[DFT (PBEsol)] BAlN2 [P-4m2]: entropy (298.15 K) = 29.984 J/(mol K)
[PET-OMAD-S (machine-learned potential)] Pd₂In₃ [P3̄m1, No. 164]: entropy (298.15 K) = 210.55 J/(mol K)
[PET-OMAD-S (machine-learned potential)] 2H-AlP: entropy (298.15 K) = 43.88 J/(mol K) [experiment: AlP (F-43m): standard entropy 11.3 cal/(mol K) (298 K)]
[PET-OMAD-S (machine-learned potential)] Ga₂AlSb₃ [P3m1, No. 156]: entropy (298.15 K) = 223.44 J/(mol K)